Computed values

[r2SCAN with HSE06 band edges] Ag7PS6 [P2_13, No. 198], Cu interstitial defect, at the defect's most favorable μ limit (remark: further charges may be stable): ΔHf (EF = E_VBM + Eg/2) = 0.62 eV
[r2SCAN+rVV10 shifted to the HSE06 gap] VO(PO4) [P4/n]: optical absorption edge at 1 μm⁻¹ (direct transitions only) = 3.72 eV, calculated energy difference ΔE (absorption onset minus band gap) = 0.07 eV, optical absorption edge at 10 μm⁻¹ (direct transitions only) = 3.94 eV, direct-transition absorption coefficient α(589 nm) = 0.00 per μm, photovoltaic efficiency limit of a 0.5 μm film from direct optical transitions = 0.5 %
[HSE06 hybrid DFT] PdPrP [P6_3/mmc, No. 194]: a-axis Seebeck coefficient αa (undoped, T = 300 K) = -7 μV/K, a-axis Seebeck coefficient αa (undoped, T = 600 K) = -11 μV/K, a-axis Seebeck coefficient αa (undoped, T = 900 K) = -11 μV/K, intrinsic Seebeck coefficient along the c axis at 300 K = -16 μV/K, intrinsic Seebeck coefficient along the c axis at 600 K = -43 μV/K, intrinsic Seebeck coefficient along the c axis at 900 K = -71 μV/K
[r2SCAN meta-GGA] potassium plumbate [Pnma, No. 62], at 300 kelvin: a-axis lattice thermal conductivity = 2.4 W/m-K, lattice contribution to the b-axis thermal conductivity = 1.4 W/m-K, lattice thermal conductivity along the c axis = 0.98 W/m-K
[r2SCAN meta-GGA] SnAgPd2 [Fm-3m, No. 225]: ρ_calc = 10.88 g cm⁻³, mean nearest-neighbour (NN) spacing = 2.793 angstrom, a-axis lattice constant = 6.450 angstrom, average distance between Ag and its 8 nearest neighbours = 2.793 angstrom
[r2SCAN meta-GGA] Cu3RhLa2Sb4 [P-4m2, No. 115]: DOS(EF) (with SOC) = 0.49 per eV per atom
[r2SCAN shifted to the HSE06 gap] AmNpBa2O6 [Fm-3m, No. 225]: refractive index in the long-wavelength limit = 2.25, ε_inf = 5.04, refractive index at a wavelength of 589 nm = 2.49, optical absorption edge at 1 μm⁻¹ (direct transitions only) = 2.45 eV, calculated energy difference ΔE (absorption onset minus band gap) = 0.12 eV, optical absorption edge at 10 μm⁻¹ (direct transitions only) = 2.69 eV
[r2SCAN+rVV10] MnCsSb [P4/nmm, No. 129]: formation energy = -0.54 eV/atom